Q: What does r2SCAN meta-GGA give for monoclinic Sr₆Mg₃Zn in P2₁/m, no. 11?
A: The average Bader charge of Sr is 1.06 e, the average Bader charge of Mg is -1.46 e and the average Bader charge of Zn is -1.97 e.